Within HSE06, Rb2Li2SnO4 (space group P-1) is found to have a theoretical smallest direct band-gap energy Eg,dir of 4.23 eV and a density ρ of 4.09 g/cm3.

Within HSE06, orthorhombic LaInO3 (space group Pnma) is found to have a theoretical smallest direct band-gap energy Eg,dir of 4.31 eV.

CaZn4O5 (space group I-4) was studied in HSE06, where its theoretical smallest direct band-gap energy Eg,dir equals 3.04 eV, its density ρ equals 4.93 g/cm3 and its formation energy with respect to competing phases equals 52 meV/atom.

ellisite (Tl3AsS3) (space group R3m) was studied in HSE06, where its theoretical smallest direct band-gap energy Eg,dir equals 1.75 eV.